Compound	Symmetry	Functional	Remark	Result
Zn3MgNa2Rb2P4	Fmm2	r²SCAN+D4	doubtful	ε∞ (isotropic average) 6.970; isotropically averaged refractive index n(λ → ∞) 2.640
Zn3Cd2S4Se	I-4m2	PBEsol	doubtful	ε∞ (isotropic average) 6.606; direction-averaged lattice contribution to the thermal conductivity at 300 K 5.582 W/mK; lattice thermal conductivity perpendicular to the c axis at 300 K 6.533 W/mK; average lattice thermal conductivity of the isotopically pure crystal at 300 K 5.751 W/mK; isotropically averaged refractive index n(λ → ∞) 2.570